| formula | space group | case | method | ordering energy by a learned potential, in cells that it relaxed and DFT didn't [meV per atom] |
|---|---|---|---|---|
| CdPt4La | F-43m | pair: Cd La | a learned potential, in random cells that it relaxed and DFT didn't | 84 |